r2SCAN meta-GGA gives the (100) surface of Fe5CoGe6 (P2/m) (ending in half a plane of FeCo over FeGe3) a surface energy per unit area of 1.49 J/m².
r2SCAN meta-GGA gives the (201) surface of MgZnBr4 (Cmcm) a surface energy per unit area of 0.12 J/m².